{"formula": "rhombohedral HfLi2I6", "sg": "R-3", "xc": "r²SCAN+D3(BJ)", "unit cell volume (hexagonal axes, Z = 3) [Å³]": 919.2}
{"formula": "rhombohedral Be2Cu2GeO5", "sg": "R-3m", "xc": "r²SCAN", "unit cell volume (hexagonal axes) [Å³]": 330.0, "number of atoms in the cell": 30, "volume per atom [Å³]": 11.00}
{"formula": "trigonal ordered Sn0.25Si0.25Ge0.5", "sg": "P31m", "xc": "GGA-PBEsol", "unit cell volume [Å³]": 298.6, "number of atoms in the cell": 12}
{"formula": "Mg4Te3Se", "sg": "Pm-3m", "xc": "r²SCAN", "cell volume [Å³]": 199.1, "number of formula units Z": 1}
{"formula": "tetragonal Ga5NiMg", "sg": "P4/mmm", "xc": "r²SCAN", "cell volume V (7 atoms) [Å³]": 113.7}
{"formula": "Ba3Zn3Bi4", "sg": "Pnma", "xc": "r²SCAN", "cell volume (Z = 4) [Å³]": 1325}
{"formula": "orthorhombic LaGe", "sg": "Pnma", "xc": "GGA-PBEsol", "unit cell volume [Å³]": 207.2, "number of formula units Z": 4}
{"formula": "orthorhombic Ga4IrCo3", "sg": "Pmmm", "xc": "r²SCAN", "volume of the conventional unit cell (8 atoms) [Å³]": 98.54}
{"formula": "rhombohedral InMgAgI6", "sg": "R3", "xc": "optB86b-vdW", "volume of the conventional unit cell (hexagonal axes, Z = 3) [Å³]": 943.7}
{"formula": "rhombohedral ordered Mg0.2Zn0.8O", "sg": "R-3m", "xc": "LDA", "volume of the conventional unit cell (hexagonal axes, 30 atoms) [Å³]": 278.4}
{"formula": "FeB-type HfSi", "xc": "vdW-DF2", "cell volume V (Z = 4) [Å³]": 144.0}
{"formula": "monoclinic CuIr2Fe", "sg": "C2/m", "xc": "r²SCAN", "cell volume [Å³]": 106.2, "number of atoms in the cell": 8}
{"formula": "CaRh2P2", "sg": "I4/mmm", "xc": "GGA-PBE", "volume of the conventional unit cell [Å³]": 158.7, "number of formula units Z": 2, "volume per atom [Å³]": 15.87}
{"formula": "tetragonal Sn2Ba3", "sg": "P43212", "xc": "r²SCAN", "volume of the unit cell [Å³]": 804.2, "number of formula units Z": 4, "volume per atom [Å³]": 40.21}
{"formula": "trigonal ordered Ga0.5In0.5N", "sg": "P3m1", "xc": "GGA-PBEsol", "cell volume [Å³]": 107.2, "number of atoms in the cell": 8}
{"formula": "cubic Cu4Pt3Pd", "sg": "Im-3m", "xc": "r²SCAN", "volume of the unit cell [Å³]": 213.4, "number of formula units Z": 2}
{"formula": "tetragonal Sc2Si", "sg": "P4/nmm", "xc": "r²SCAN", "volume of the conventional unit cell (Z = 2) [Å³]": 121.7}
{"formula": "cubic WCoCaBaO6", "sg": "F-43m", "xc": "PET-OMat-S (machine-learned potential)", "cell volume V [Å³]": 527.7, "number of atoms in the cell": 40, "volume per atom [Å³]": 13.19}
{"formula": "CeLuSe2", "sg": "R-3m", "xc": "r²SCAN", "unit-cell volume (hexagonal axes, Z = 3) [Å³]": 295.7}
{"formula": "cubic NiPdScCd", "sg": "F-43m", "xc": "GGA-PBEsol", "unit cell volume [Å³]": 253.4, "number of atoms in the cell": 16}
{"formula": "spinel Rh2CdO4", "xc": "MACE-MPA-0 (machine-learned potential)", "unit cell volume (56 atoms) [Å³]": 708.0}
{"formula": "cubic NbP", "sg": "Fm-3m", "xc": "PW91", "volume of the conventional unit cell [Å³]": 132.3, "number of formula units Z": 4, "volume per atom [Å³]": 16.54}
{"formula": "cubic ZnNi3O4", "sg": "Pm-3n", "xc": "r²SCAN", "conventional cell volume (Z = 2) [Å³]": 147.9, "volume per atom [Å³]": 9.242}
{"formula": "orthorhombic TaVO4", "sg": "Cmmm", "xc": "GGA-PBEsol", "cell volume V (Z = 2) [Å³]": 130.8}